| Compound | Symmetry | Case | Theory | Remark | Result |
|---|---|---|---|---|---|
| zinc-blende Ge$_{0.5}$Si$_{0.5}$ | F$\bar{4}$3m, No. 216 | Zr-for-Ge substitution, in the growth that favours it most | r2SCAN with HSE06 band edges | - | midgap formation energy 4.00 eV |
| AlBN$_{2}$ | P$\bar{4}$m2, No. 115 | -4.5% uniaxial strain along [100], other dimensions held | rVV10 | - | energy difference ΔE with respect to the unstrained lattice 32.49 meV/atom; σ (uniaxial, tension positive) -28.96 GPa |
| PdSe2 | C2/c | (110) surface | r2SCAN | - | specific surface energy 0.65 J m-2 |
| LiPt$_{2}$Al | I4/mmm, No. 139 | - | r2SCAN | - | Fermi-level DOS projected onto Pt 5d orbitals (per eV per Pt atom) 0.12; Fermi-level DOS projected onto Al 3p orbitals (per eV per Al atom) 0.22 |
| Ba$_{4}$InTaO$_{8}$ | Cmmm, No. 65 | - | r2SCAN | - | minimum tantalum–oxygen bond distance d$_{min}$ 1.98 Å; minimum indium–oxygen bond distance d$_{min}$ 2.15 Å; minimum barium–oxygen bond distance d$_{min}$ 2.57 Å |
| theta-alumina | - | Si–H complex (Si$_{\mathrm{Al}}$–H$_{\mathrm{i}}$) | HSE06 | - | binding energy of the complex for p-type limit, E$_{F}$ = E$_{v}$ (positive if bound) -0.44 eV; binding energy of the complex for E$_{F}$ = E$_{v}$ + E$_{g}$/2 (positive if bound) -0.44 eV; binding energy of the complex for n-type limit, E$_{F}$ = E$_{c}$ (positive if bound) 0.27 eV; binding energy of the complex for neutral defects (positive if bound) 4.01 eV |
| MgTiCu$_{4}$In$_{2}$ | P4/mmm, No. 123 | - | r2SCAN | - | formation energy -0.13 eV per atom |
| VSn3S5Se3 | Pm | - | vdW-DF-cx | - | net spin moment 0.04 μB/atom |
| Y$_{2}$CuAu | Fm$\bar{3}$m, No. 225 | - | r2SCAN | - | second-order elastic constant C$_{11}$ 132 GPa; second-order elastic constant C$_{12}$ 62.8 GPa; second-order elastic constant C$_{44}$ 35.9 GPa |
| ordered In$_{0.25}$Ga$_{0.75}$As(110) surface | P$\bar{4}$3m, No. 215 | Ga$_{2}$As$_{2}$ termination above InGaAs$_{2}$, from the bulk band edges | r2SCAN+rVV10 | - | surface ionization potential (IP) 5.18 eV |
| WMoSSe3 | P21/m | - | r2SCAN+D3(BJ) | - | cell length a 5.657 Å; lattice constant b 3.269 Å; unit cell dimension c 12.92 Å; mass density 7.627 g cm⁻³; mean NN distance 2.463 Å; β (conventional cell) 90.45 degrees |
| YVMnGe2 | I-4m2 | - | r2SCAN | - | mean imaginary dielectric constant ε₂ due to interband transitions at wavelengths of 800 to 2500 nm 20 |
| YScIrAg | F-43m | - | r2SCAN | - | bare plasma frequency ω$_{pl}$ 4.80 eV; r.m.s. Fermi speed 5.56 ×10⁵ m/s; electrical resistivity times electron MFP 12.2 ×10⁻¹⁶ Ω m² |
| cubic TmTl(111)/orthorhombic Ca$_{2}$Sn(100) | - | - | r2SCAN+rVV10 with HSE06 band edges | this method failed a lab check: a barrier's change between two metals on one substrate; 4f levels left out | Schottky barrier height for electrons 0.32 eV; Schottky barrier height for holes 0.06 eV |
| La2MnRh3Ge4 | P-4m2 | neutral La vacancy, La-rich | r2SCAN | - | E$_{form}$ 4.05 eV |
| RaAg$_{6}$Se$_{4}$ | I4/mmm, No. 139 | - | HSE06 | - | calculated min. direct gap 0.17 eV; calculated fundamental gap including spin–orbit effects 0.06 eV; calculated smallest same-k valence-to-conduction gap with SOC 0.06 eV |
| Zr$_{3}$BiTe | P2$_{1}$/m, No. 11 | - | r2SCAN+rVV10 | - | electric field gradient V$_{zz}$ at Bi 14.8 ×10²¹ V/m²; asymmetry parameter of the electric field gradient at Bi 0.50; Bi quadrupolar coupling magnitude 152 MHz; highest Bi NQR frequency 24.7 MHz; electric field gradient V$_{zz}$ at Te 4.62 ×10²¹ V/m²; asymmetry parameter of the electric field gradient at Te 0.41 |
| film of orthorhombic YAlO$_{3}$(001) on cubic Rh(110) | - | - | r2SCAN+rVV10 | an idealized interface; this method failed its lab check | inverse interfacial capacitance density in the static limit -0.7 m²/F; ΔEOT (relaxed ions) -0.2 Å |
| Sc$_{4}$In$_{5}$ | I4/mmm, No. 139 | - | r2SCAN | metallic, and in good metals electrons carry most of the heat | B/G 2.00; longitudinal sound velocity 4.30 km s⁻¹; sound velocity v$_{T}$ (shear mode) 2.35 km s⁻¹; average speed of sound 2.63 km s⁻¹; T$_{D}$ 275 K; minimal lattice thermal conductivity (k$_{min}$) 0.62 W m-1 K-1 |
| Ni$_{3}$Ir | I4/mmm, No. 139 | - | r2SCAN | - | electronic density of states at the Fermi level N(E$_{F}$) 1.12 per eV per atom |
| LaPd$_{2}$Sb$_{2}$ | I4/mmm, No. 139 | - | r2SCAN | - | real dielectric function ε$_{1}$(633 nm) 1.7; imaginary part of the relative permittivity at 633 nm 17 |
| ordered Ba$_{0.5}$Sr$_{0.5}$SeO$_{3}$ | R$\bar{3}$, No. 148 | - | HSE06 | without LO-TO splitting | highest phonon wavenumber at q = 0 (without LO–TO splitting) 825 cm⁻¹ |
| NaMnBr$_{2}$Cl | Cmcm, No. 63 | - | r2SCAN+U+rVV10 | - | electric field gradient V$_{zz}$ at Na 0.23 ×10²¹ V/m²; asymmetry parameter of the electric field gradient at Na 0.38; Na quadrupolar coupling magnitude 0.566 MHz; highest Na NQR frequency 0.290 MHz; electric field gradient V$_{zz}$ at Mn 0.47 ×10²¹ V/m²; asymmetry parameter of the electric field gradient at Mn 0.52 |
| VW2Se4S2 | P3m1 | - | r2SCAN+rVV10 | - | minimum vanadium–sulfur bond distance d$_{min}$ 2.38 Å; minimum tungsten–selenium bond distance d$_{min}$ 2.52 Å |